Calculated properties

formula; symmetry; system; method; relative increase in electron-phonon resistivity with temperature at room temperature in r²SCAN (spin-orbit correction included, if any) [% per K]
hexagonal Li5Pd4Pt; P-6m2, no. 187; spin-orbit: if heavy; Ziman's formula (on r2SCAN's electron-phonon coupling, with PBEsol's spin-orbit correction); 0.368